strontium (Fm-3m) was studied in DFT (PBEsol), where its unit cell volume (4 atoms) equals 207.3 Å³.

Within HSE06+D3, InScS3 (P2_1/m) is found to have a unit cell volume (10 atoms) of 247.2 Å³.

Within DFT (r2SCAN), Ca2Ni5B4 (C2/m) is found to have a unit cell volume of 262.5 Å³ and a number of formula units Z of 2.

RhNbHf2 (P4/mmm) was studied in DFT (r2SCAN), where its unit cell volume (Z = 1) equals 73.00 Å³.

Within r2SCAN+SOC, SnLa2O2 (I4/mmm) is found to have a unit cell volume (10 atoms) of 238.9 Å³.

Ni2MnNb (I4/mmm) was studied in MACE-MPA-0 (machine-learned potential), where its unit cell volume (8 atoms) equals 103.4 Å³.

Au3Pt2Y (Imm2) was studied in DFT (PBEsol), where its unit cell volume equals 217.4 Å³ and its number of formula units Z equals 2.

zinc telluride was studied in PBE+D3, where its unit cell volume equals 225.4 Å³, its number of formula units Z equals 4 and its volume per atom equals 28.18 Å³.

NbTa5N10 (Amm2) was studied in hybrid DFT (HSE06), where its unit cell volume equals 406.5 Å³ and its number of formula units Z equals 2.

Within r2SCAN+rVV10, hexagonal diamond silicon (P6_3/mmc) is found to have a unit cell volume of 80.08 Å³ and a number of atoms in the cell of 4.

Au5Fe2Si (Pbam) was studied in DFT (r2SCAN) (remark: not the ground state), where its unit cell volume (16 atoms) equals 257.8 Å³ and its volume per atom equals 16.11 Å³.

SrRuO3 (Imma) was studied in MACE-MPA-0 (machine-learned potential), where its unit cell volume equals 251.1 Å³ and its number of formula units Z equals 4.